Calculated properties

formula & space group & theory & remark & result \\
\hline
wurtzite LiBr & P63mc & PET-MAD-S 1.6+D3(BJ) (machine-learned potential) & - & unit-cell volume (Z = 2) 96.86 Å³ \\
silver antimonide (Ag$_3$Sb) & Pm-3m & PBE & - & unit cell volume (Z = 1) 79.12 Å³ \\
SnTe$_2$O$_6$ & Pa-3 & PBE & - & conventional cell volume (Z = 4) 641.7 Å³ \\
tetragonal perovskite SrZrO$_3$ & - & LDA & - & unit cell volume (Z = 4) 268.1 Å³; volume per atom 13.41 Å³ \\
intermetallic CaYPt$_2$ & Fm-3m & PET-OMAD-S (machine-learned potential) & - & volume of the unit cell (16 atoms) 323.3 Å³; volume per atom 20.20 Å³ \\
intermetallic Li$_3$ScMo$_2$Ir$_6$ & P-3m1 & r²SCAN+rVV10 & - & volume of the unit cell (Z = 1) 166.8 Å³ \\
ytterbium copper phosphide (YbCuP) & P-62m & r2SCAN & - & volume of the unit cell 150.5 Å³; number of formula units Z 3 \\
R-Nb$_2$O$_5$ & - & r2SCAN & - & cell volume (14 atoms) 196.1 Å³ \\
AgCu2Sn & F-43m & PBE & - & volume of the conventional unit cell (16 atoms) 263.7 Å³ \\
FePt6Zn5B3 & Cmcm & PBE & - & unit-cell volume (Z = 4) 810.0 Å³ \\
scheelite-type SrMoO$_4$ & - & r²SCAN+U & - & cell volume V (24 atoms) 351.1 Å³ \\
intermetallic Co$_4$NiPd$_3$ & R-3m & EAM (force field) & - & unit cell volume (hexagonal axes) 305.9 Å³; number of formula units Z 3 \\
chromium nitride (CrN) & I4/mmm & PBEsol & - & unit cell volume (4 atoms) 33.88 Å³; volume per atom 8.469 Å³ \\
Cd$_6$Zn$_4$S$_6$TeSe$_3$ & P1 & PBEsol & - & unit-cell volume 483.1 Å³; number of formula units Z 1 \\
barium tin molybdenum nitride (Ba$_2$SnMo$_2$N$_4$) & P2$_1$ & r2SCAN & - & unit cell volume 1506 Å³; number of formula units Z 8 \\
LiAlSnSiN$_4$ & I-4 & r2SCAN & - & volume of the unit cell (Z = 2) 178.6 Å³; volume per atom 11.16 Å³ \\
intermetallic MoZn$_{12}$ & Im-3 & r²SCAN+rVV10 & - & volume of the unit cell 388.0 Å³; number of formula units Z 2 \\
intermetallic Ti$_4$PtZn$_3$ & Pmma & r2SCAN & - & unit cell volume 246.1 Å³; number of atoms in the cell 16 \\
PSF$_3$ & Pmn2$_1$ & HSE06+D3 & doubtful: two programs disagree under rVV10 & unit cell volume 197.6 Å³; number of atoms in the cell 10; volume per atom 19.76 Å³ \\
intermetallic Mo$_4$Pt$_5$Pd & P4/mmm & HSE06 & - & conventional cell volume (Z = 1) 149.3 Å³ \\
ZnInPO4 & Pna21 & r²SCAN+rVV10 & - & cell volume V (Z = 4) 411.0 Å³ \\
RbK4AuSb2 & R-3m & PBEsol & - & volume of the conventional unit cell (hexagonal axes, Z = 3) 875.0 Å³ \\
GeTi3O8 & C2 & PBEsol & - & volume of the unit cell (Z = 2) 560.5 Å³ \\
hafnium germanide (HfGe) & Pnma & AM05 & - & unit cell volume (8 atoms) 142.4 Å³ \\